| Crystal | Symmetry | Method | Result |
|---|---|---|---|
| AgGaNb2S5 | P21/m | r2SCAN+rVV10 | cell volume 344.3 Å³; number of atoms in the cell 18 |
| AlB3N2P2 | P3m1 | LDA | cell volume 90.03 Å³; number of formula units Z 1 |
| Ag2CdIn | Pmm2 | r²SCAN | cell volume (Z = 1) 77.56 Å³ |
| AgCu5O3 | P-3m1 | r2SCANh | cell volume (18 atoms) 245.7 Å³; volume per atom 13.65 Å³ |